HSE06 predicts that CoCu₂HoRa₂O₇ (Pmmm) (remark: 4f levels left out) has a calculated minimum direct band gap of 1.70 eV.
r²SCAN+rVV10 gives VN (100) on Ag (100) a work per unit area to separate the interface into two free surfaces of 1.50 J/m^2, a minimum distance across the interface d_min of 2.38 angstrom and a V_CPD of -0.527 eV.
r²SCAN+rVV10 with HSE06 band edges gives an Al atom occupying a Mg lattice site in ZnMgSe₂ (P4̄m2) (growth conditions most conducive to defect formation) (remark: further charges may be stable) a defect formation energy of the +1 charge state for EF at the valence band edge of -1.96 eV, a defect formation energy of the 0 charge state for EF at the valence band edge of 0.94 eV and a defect formation energy of the -1 charge state for EF at the valence band edge of 4.37 eV.
r2SCAN gives V₃B₃C (Cmcm) a plasma energy of 3.55 eV, a r.m.s. Fermi speed of 3.33 ×10⁵ m/s, a ρ·λ of 13.9 ×10⁻¹⁶ Ω m², a lowest plasma frequency ωp of 2.16 eV, a highest plasma frequency ωp in any direction of 4.17 eV and a ρλ product along the best axis of 10.3 ×10⁻¹⁶ Ω m².
r2SCAN predicts that Mg₆Se₂TeS₃ (P1) (remark: doubtful) has a directionally averaged hole effective mass (harmonic mean) of 0.783 m0.
r2SCAN gives the (111) facet of InAgCuY (F4̄3m) (top layer Ag, then In) a vacuum work function of 3.94 eV.
r2SCAN predicts that AlGa₂InP₄ (P4̄m2) ((001) in-plane biaxial strain of -0.5%) has a strain energy of 0.461 meV atom⁻¹ and a mean biaxial stress (tension positive) of -0.654 GPa.
HSE06+SOC gives conduction electrons in CaB₄O₆F₂ (P1̄) a Seebeck coefficient at 900 K and a carrier concentration of 1e+18 cm⁻³ of -584 uV/K, a Seebeck coefficient at 900 K and a carrier concentration of 1e+19 cm⁻³ of -387 uV/K, a Seebeck coefficient at 900 K and a carrier concentration of 1e+20 cm⁻³ of -198 uV/K and a Seebeck coefficient at 900 K and a carrier concentration of 1e+21 cm⁻³ of -58 uV/K.
AM05 gives a Ge atom occupying a Si lattice site (next to 6 Fe, 1 Mn and 6 Si) in Fe₃MnSi₄ (R3) (substitution level 1/16) an electronic DOS in a window of about ±0.4 eV centered on the Fermi energy of 0.915 states/eV per atom, a spin polarization ratio near the Fermi energy of -5.57 %, a M_tot per cell of 3.427 μ_B and a largest single-site spin moment (m_max) of 0.479 μ_B.
r2SCAN predicts that Cr₂CoSeS₃ (Imm2) (for T = 600 K) has a third- to second-order force ratio F3/F2 in percent at classical thermal displacements of 24, a percentage contribution of four-phonon processes to the scattering of heat-carrying phonons of 7 and a percentage of lattice thermal conductivity from wave-like tunnelling of 3.
PET-OMat-S (machine-learned potential) predicts that PtMn₂Cr (Fm3̄m) has a bulk modulus B of 144 GPa.
r²SCAN+rVV10 gives Ba6N3Te (P21/m) a mean net atomic charge of Ba from Bader analysis of 1.14 e, a mean net atomic charge of N from Bader analysis of -1.81 e and a mean net atomic charge of Te from Bader analysis of -1.43 e.
r2SCAN gives a He interstitial in Cd₅HgO₆ (C2/m) a single-atom helium binding energy in the host of -2.15 eV, a ΔV_rel(He_i) of 17.9 Å³ and a change in total cell magnetisation on addition of one helium atom of 0.00 μ_B.
PBEsol gives AuLuSrS₃ (Cmcm) a bulk modulus B of 63 GPa.
PET-OMAD-S (machine-learned potential) gives V₂NbTa₃N₆ (P6̄) a lowest q = 0 optical phonon frequency ν_opt (minus sign if imaginary) of 164.4 cm-1.
r2SCAN predicts that Sn₃Rh₄Ge (Pm) has a Rh 4d contribution to N(EF) in states per eV per Rh atom of 0.38, a Sn 5s contribution to N(EF) in states per eV per Sn atom of 0.053, a Sn 5p contribution to N(EF) in states per eV per Sn atom of 0.30, a Ge 4s contribution to N(EF) in states per eV per Ge atom of 0.049 and a Ge 4p contribution to N(EF) in states per eV per Ge atom of 0.29.